DFT results

Na5CuN2 (I4/mmm) by r²SCAN -> unit cell volume (16 atoms) 367.6 Å³
Sr3Mn6Si2 (I-42m) by GGA-PBE -> cell volume V (44 atoms) 857.6 Å³
Nb2Ir2InSb (I-42d) by GGA-PBE -> volume of the unit cell 484.6 Å³, number of atoms in the cell 24
BaMnFeF7 (P21/c) by r2SCAN+U -> unit-cell volume 553.2 Å³, number of atoms in the cell 40
Ti8CN (Fm-3m) by OFR2 -> unit cell volume (Z = 4) 582.1 Å³
Y2Re2CSi2 (C2/m) by PET-OMat-S (machine-learned potential) -> unit-cell volume 241.4 Å³, number of atoms in the cell 14
B4PAsSb2 (I-42m) by r²SCAN -> unit cell volume 244.0 Å³, number of atoms in the cell 16
Pm2SnI2 (R-3m) by vdW-DF3-opt2 -> unit-cell volume (hexagonal axes) 541.2 Å³, number of atoms in the cell 15, volume per atom 36.08 Å³
NbPd5Ag2 (I4/mmm) by r²SCAN -> volume of the conventional unit cell (Z = 2) 251.0 Å³, volume per atom 15.69 Å³
RbNaVI6 (P312) by r2SCAN+U+rVV10 -> cell volume V 380.2 Å³, number of atoms in the cell 9
3C-Ag by GGA-PBEsol -> volume of the conventional unit cell 66.56 Å³, number of atoms in the cell 4
CrNiAl2 (P4/mmm) by r²SCAN -> unit cell volume (4 atoms) 51.01 Å³
ordered Sn0.25Si0.75 (Fmm2) by GGA-PBEsol -> conventional cell volume (16 atoms) 402.9 Å³
Mg3Zn2HgO6 (C2) by GGA-PBEsol -> cell volume 303.5 Å³, number of formula units Z 2, volume per atom 12.65 Å³
ScSbSe2 (P2_1/m) by r2SCAN+rVV10 -> unit cell volume 223.1 Å³, number of formula units Z 2
ZrPtAu (I4mm) by r²SCAN -> unit cell volume (6 atoms) 108.3 Å³
Ga4PAsSb2 (I-4) by BEEF-vdW -> volume of the conventional unit cell 419.6 Å³, number of formula units Z 2, volume per atom 26.23 Å³
CaRh3Si2 (P6/mmm) by r²SCAN -> volume of the unit cell 96.54 Å³, number of atoms in the cell 6, volume per atom 16.09 Å³
chalcopyrite MgSiN2 by LDA -> volume of the conventional unit cell (16 atoms) 166.3 Å³, volume per atom 10.40 Å³
Sr2PbBaHF7 (Pm) by SevenNet-0 (machine-learned potential) -> cell volume (Z = 1) 216.0 Å³
TiMnGe (Pnma) by r²SCAN -> volume of the conventional unit cell (Z = 4) 181.4 Å³
Cd4HgZnSe6 (P3m1) by r2SCAN+SOC -> conventional cell volume (12 atoms) 334.6 Å³
BiNbO4 (Cmc21) by MACE-MPA-0+D3(BJ) (machine-learned potential) -> conventional cell volume 334.8 Å³, number of atoms in the cell 24, volume per atom 13.95 Å³
Cd3I4Cl2 (Pmmn) by r2SCAN+rVV10 -> conventional cell volume (18 atoms) 587.5 Å³
ordered Sc0.8In0.2N (I4/m) by GGA-PBE -> unit cell volume 236.1 Å³, number of atoms in the cell 20
ordered In0.5Al0.5Ni (P4/mmm) by r²SCAN -> cell volume 53.71 Å³, number of atoms in the cell 4, volume per atom 13.43 Å³
W5Si2 (P4/nmm) by r²SCAN -> unit cell volume 207.6 Å³, number of atoms in the cell 14
Co4InGe (P-6m2) by PET-OMat-S (machine-learned potential) -> cell volume 77.34 Å³, number of formula units Z 1
CaYMgTaO6 (Pc) by r²SCAN -> cell volume (20 atoms) 235.6 Å³
Ti2V2C3N (R-3m) by HISS -> conventional cell volume (hexagonal axes) 216.3 Å³, number of atoms in the cell 24, volume per atom 9.011 Å³
BiMoN2 (R-3m) by r²SCAN -> unit cell volume (hexagonal axes) 167.0 Å³, number of atoms in the cell 12
ScIn (P4/mmm) by r²SCAN -> conventional cell volume 44.54 Å³, number of formula units Z 1